With DFT-r2SCAN, we obtain for SnIrRhMg (F-43m) a unit-cell volume (16 atoms) of 249.8 Å³.

Calculations on SiS2 (I-4) with DFT-HSE06 yield a conventional cell volume (Z = 16) of 1339 Å³.

Calculations on BeCa2N2 (I4/mmm) with DFT-PBEsol yield a unit cell volume of 141.8 Å³, a number of atoms in the cell of 10 and a volume per atom of 14.18 Å³.

Calculations on VAg2KO4 (I-42m) with DFT-r2SCAN yield a unit cell volume of 243.4 Å³ and a number of atoms in the cell of 16.

Calculations on FeLi3N2 (Ibam) with RPBE yield a cell volume of 223.5 Å³, a number of formula units Z of 4 and a volume per atom of 9.314 Å³.

Calculations on Sn2TiSe6 (R-3) with PBE+D3(BJ) yield a cell volume V (hexagonal axes) of 645.2 Å³ and a number of atoms in the cell of 27.

With DFT (LDA), we obtain for ordered PbCdS1.5Se0.5 (R-3m) a volume of the conventional unit cell (hexagonal axes, 24 atoms) of 540.7 Å³.

With DFT-r2SCAN, we obtain for BeLi2H4 (R-3) a cell volume (hexagonal axes, Z = 18) of 1697 Å³.